First-principles data

Within PET-OMAD-S (machine-learned potential), orthorhombic AgInSb [#46] is found to have a unit-cell volume (Z = 4) of 270.5 Å³. Within r2SCAN, rhombohedral Mo<sub>2</sub>NbO<sub>6</sub>Ti [#146] is found to have a unit-cell volume (hexagonal axes, 30 atoms) of 332.1 Å³. Within r2SCAN, Ba2UMgS6 [Fm-3m] is found to have a cell volume (Z = 4) of 1019 Å³ and a volume per atom of 25.48 Å³. PbZnAlF7 [C2/c] was studied in r2SCAN, where its unit-cell volume equals 946.4 Å³ and its number of formula units Z equals 8. Within r2SCAN, LiGdCu2Sb2 [P-3m1] is found to have a cell volume V (6 atoms) of 118.5 Å³. rhombohedral ordered InAs<sub>0.2</sub>Sb<sub>0.8</sub> [#160] was studied in PET-OMAD-S (machine-learned potential), where its conventional cell volume (hexagonal axes) equals 999.3 Å³ and its number of atoms in the cell equals 30. Within r2SCAN, BaSrFeSbO6 [F-43m] is found to have a unit cell volume of 517.4 Å³, a number of atoms in the cell of 40 and a volume per atom of 12.93 Å³. Within HISS, orthorhombic CoFeGe4Mn2Y2 [C222] is found to have a volume of the conventional unit cell (Z = 2) of 359.4 Å³. Within PBEsol, CsCl-type CdLu is found to have a cell volume V (Z = 1) of 47.14 Å³. Within r2SCAN+D4, trigonal CuFN [#164] is found to have a volume of the conventional unit cell (6 atoms) of 75.54 Å³ and a volume per atom of 12.59 Å³. orthorhombic Ni<sub>2</sub>Si<sub>4</sub>TaTi [#25] was studied in MACE-MPA-0 (machine-learned potential), where its cell volume equals 107.8 Å³, its number of atoms in the cell equals 8 and its volume per atom equals 13.48 Å³. Within PET-OMat-S (machine-learned potential), NbMoPd2Si2 [Pmn21] is found to have a unit cell volume (Z = 2) of 178.6 Å³. Within PBEsol, tetragonal AlFeNi<sub>3</sub>Pd<sub>3</sub> [#115] is found to have a conventional cell volume (8 atoms) of 100.4 Å³ and a volume per atom of 12.55 Å³. Within PBEsol+D3(BJ), monoclinic AsBi<sub>4</sub>BrTe<sub>4</sub> [#12] is found to have a unit cell volume of 620.0 Å³ and a number of atoms in the cell of 20. Within PBEsol, tetragonal CdSi<sub>3</sub>Sr [#107] is found to have a volume of the conventional unit cell of 209.1 Å³ and a number of atoms in the cell of 10. rhombohedral AlGaN<sub>2</sub> [#160] was studied in PBE, where its cell volume (hexagonal axes) equals 134.4 Å³ and its number of formula units Z equals 3. HgScAlSe2Te2 [C2] was studied in PBEsol, where its cell volume V (14 atoms) equals 419.1 Å³ and its volume per atom equals 29.94 Å³. YSc3Al4Ge4 [Cm] was studied in PBEsol, where its unit cell volume equals 436.0 Å³ and its number of formula units Z equals 2. tetragonal HgN<sub>7</sub>Sc<sub>7</sub> [#123] was studied in r2SCAN, where its volume of the unit cell equals 196.2 Å³ and its number of formula units Z equals 1. Within GFN1-xTB (tight binding), osbornite (NTi) is found to have a unit cell volume of 73.33 Å³ and a number of atoms in the cell of 8. Within r2SCAN, CuAsTe [Pnma] is found to have a cell volume (Z = 4) of 296.4 Å³. Within HISS, orthorhombic Pb<sub>2</sub>S<sub>3</sub>Sn [#59] is found to have a unit cell volume of 321.8 Å³, a number of formula units Z of 2 and a volume per atom of 26.81 Å³. tetragonal AuCuSc<sub>2</sub> [#123] was studied in r2SCAN+rVV10, where its unit cell volume (4 atoms) equals 72.24 Å³. orthorhombic Ba<sub>2</sub>MnN<sub>4</sub> [#69] was studied in r2SCAN, where its volume of the unit cell equals 436.3 Å³ and its number of atoms in the cell equals 28. Ag6Zn [C2/m] was studied in HSE06, where its unit cell volume equals 242.0 Å³ and its number of formula units Z equals 2. rhombohedral LuSe<sub>2</sub>Tl [#166] was studied in PBEsol, where its cell volume (hexagonal axes, Z = 3) equals 321.9 Å³ and its volume per atom equals 26.83 Å³. Within MEAM (force field), orthorhombic Co<sub>2</sub>FeMn [#44] is found to have a unit cell volume (Z = 2) of 91.76 Å³. rhombohedral Br<sub>12</sub>PtY<sub>7</sub> [#148] was studied in r2SCAN+rVV10, where its unit-cell volume (hexagonal axes) equals 1833 Å³ and its number of atoms in the cell equals 60. cubic Cs<sub>4</sub>FI<sub>3</sub> [#221] was studied in LDA, where its unit cell volume equals 381.9 Å³ and its number of atoms in the cell equals 8. Within PBE, alpha-Bi<sub>2</sub>Pd is found to have a unit cell volume of 314.5 Å³, a number of atoms in the cell of 12 and a volume per atom of 26.21 Å³. monoclinic Ge<sub>3</sub>Si [#12] was studied in GFN1-xTB (tight binding), where its unit-cell volume equals 379.3 Å³, its number of formula units Z equals 4 and its volume per atom equals 23.71 Å³. Within PBEsol, Sc3Zn4Si4 [Immm] is found to have a unit cell volume (Z = 2) of 350.5 Å³.